Computed values

| compound | space group | theory | result |
|---|---|---|---|
| Mg2CoIrGe2 | Ibam | r²SCAN | magnitude of the Co quadrupole coupling constant 22.7 MHz; position of the highest-frequency peak in the cobalt NQR spectrum 4.65 MHz; Ge-site V_zz -4.03 ×10²¹ V/m²; magnitude of the Ge quadrupole coupling constant 19.1 MHz; position of the highest-frequency peak in the germanium NQR spectrum 3.18 MHz |
| monoclinic Pd8NbTa2 | C2/m, No. 12 | r²SCAN | magnitude of the Nb quadrupole coupling constant 22.9 MHz; position of the highest-frequency peak in the niobium NQR spectrum 3.77 MHz |
| orthorhombic Zr2MgO5 | Cmcm, No. 63 | r²SCAN | magnitude of the Zr quadrupole coupling constant 17.8 MHz; position of the highest-frequency peak in the zirconium NQR spectrum 4.99 MHz |
| monoclinic Al3NiSc | P21/m, No. 11 | r²SCAN | magnitude of the Ni quadrupole coupling constant 10.3 MHz; position of the highest-frequency peak in the nickel NQR spectrum 5.18 MHz |
| monoclinic InIr2La8 | C2/m, No. 12 | r²SCAN | magnitude of the In quadrupole coupling constant 68.9 MHz; position of the highest-frequency peak in the indium NQR spectrum 10.8 MHz |
| BaMnRuAs2 | I-4m2 | r²SCAN | magnitude of the Mn quadrupole coupling constant 30.1 MHz; position of the highest-frequency peak in the manganese NQR spectrum 9.03 MHz; Ru-site V_zz -0.46 ×10²¹ V/m²; ruthenium electric field gradient (EFG) asymmetry parameter 0.00; magnitude of the Ru quadrupole coupling constant 5.14 MHz; position of the highest-frequency peak in the ruthenium NQR spectrum 1.54 MHz |
| monoclinic SrPdO5As | C2/c, No. 15 | r²SCAN | magnitude of the As quadrupole coupling constant 46.8 MHz; position of the highest-frequency peak in the arsenic NQR spectrum 24.4 MHz |
| rhombohedral ZnSbF6 | R-3, No. 148 | r²SCAN | magnitude of the Sb quadrupole coupling constant 11.3 MHz; position of the highest-frequency peak in the antimony NQR spectrum 3.39 MHz; F-site V_zz 15.0 ×10²¹ V/m²; fluorine electric field gradient (EFG) asymmetry parameter 0.15 |